Computed values

According to r²SCAN, CaYSc$_{2}$Se$_{4}$ (space group P2/m, #10) has a mean Bader charge (Ca) of 1.41 e, a mean Bader charge (Y) of 1.72 e, a mean Bader charge (Sc) of 1.59 e and a mean Bader charge (Se) of -1.58 e.
According to r2SCAN+rVV10, C4H10ClF2N (space group P21/c) has a mean Bader charge (C) of 0.38 e, a mean Bader charge (H) of 0.17 e, a mean Bader charge (N) of -1.12 e, a mean Bader charge (Cl) of -0.77 e and a mean Bader charge (F) of -0.69 e.
According to r²SCAN, Pt$_{3}$Si (space group I4/mcm, #140) has a mean Bader charge (Pt) of -0.52 e and a mean Bader charge (Si) of 1.57 e.
According to r2SCAN+rVV10, K3Tl2AgI6 (space group C2/m) has a mean Bader charge (K) of 0.82 e, a mean Bader charge (Tl) of 0.58 e, a mean Bader charge (Ag) of 0.45 e and a mean Bader charge (I) of -0.68 e.
According to r²SCAN, ScRu$_{2}$Ge (space group P4/mmm, #123) has a mean Bader charge (Sc) of 1.50 e, a mean Bader charge (Ru) of -0.75 e and a mean Bader charge (Ge) of 0.00 e.
According to r²SCAN, Mn$_{3}$VS$_{8}$ (space group P6$_{3}$mc, #186) has a mean Bader charge (Mn) of 1.33 e, a mean Bader charge (V) of 1.60 e and a mean Bader charge (S) of -0.70 e.
At the r2SCAN+U+rVV10 level, K$_{5}$VI$_{8}$ (space group Cmmm, #65) shows a mean Bader charge (K) of 0.83 e, a mean Bader charge (V) of 1.47 e and a mean Bader charge (I) of -0.70 e.
At the r²SCAN level, MgZnAl$_{6}$ (space group Amm2, #38) shows a mean Bader charge (Mg) of 1.55 e, a mean Bader charge (Zn) of -0.72 e and a mean Bader charge (Al) of -0.14 e.
According to r²SCAN, Y$_{4}$As$_{2}$PSe (space group P2/m, #10) has a mean Bader charge (Y) of 1.81 e, a mean Bader charge (As) of -1.89 e, a mean Bader charge (P) of -1.96 e and a mean Bader charge (Se) of -1.51 e.
According to r²SCAN, NiTi$_{3}$S$_{6}$ (space group R$\bar{3}$, #148) has a mean Bader charge (Ni) of 0.73 e, a mean Bader charge (Ti) of 1.77 e and a mean Bader charge (S) of -1.01 e.
At the r²SCAN level, Cr$_{2}$Ni$_{5}$Rh$_{5}$ (space group C2/m, #12) shows a mean Bader charge (Cr) of 0.89 e, a mean Bader charge (Ni) of 0.03 e and a mean Bader charge (Rh) of -0.38 e.
According to r2SCAN+rVV10, Y$_{6}$PdBr$_{10}$ (space group P$\bar{1}$, #2) has a mean Bader charge (Y) of 1.81 e, a mean Bader charge (Pd) of -3.11 e and a mean Bader charge (Br) of -0.77 e.